At the r²SCAN level, monoclinic InZnPtLa2 [P21/m, monoclinic] shows an energy width ΔE of the hyperbolic window of 0.00 eV and an average interband contribution to Im(ε) in the 800–2500 nm range of 39. According to r²SCAN, Zn$_2$AgY$_2$ [C2/m, monoclinic] has an energy width ΔE of the hyperbolic window of 0.00 eV and an average interband contribution to Im(ε) in the 800–2500 nm range of 50. According to r²SCAN, SnAg$_3$Ca$_4$ [Pmm2, orthorhombic] has an energy width ΔE of the hyperbolic window of 0.00 eV and an average interband contribution to Im(ε) in the 800–2500 nm range of 31. According to r²SCAN, ZrMo4 [I4/m] has an energy width ΔE of the hyperbolic window of 0.00 eV and an average interband contribution to Im(ε) in the 800–2500 nm range of 49. According to r²SCAN, Li2PtP [R3m] has an energy width ΔE of the hyperbolic window of 0.81 eV and an average interband contribution to Im(ε) in the 800–2500 nm range of 6.9. At the r²SCAN level, Y2MgRh5Ge2 [P4/mbm] shows an energy width ΔE of the hyperbolic window of 0.00 eV and an average interband contribution to Im(ε) in the 800–2500 nm range of 37. According to r²SCAN, La2Pt8B [Amm2] has an energy width ΔE of the hyperbolic window of 0.00 eV and an average interband contribution to Im(ε) in the 800–2500 nm range of 41. According to r²SCAN, GaTi$_6$As$_2$ [P$\bar{6}$2m, hexagonal] has an energy width ΔE of the hyperbolic window of 0.00 eV and an average interband contribution to Im(ε) in the 800–2500 nm range of 39.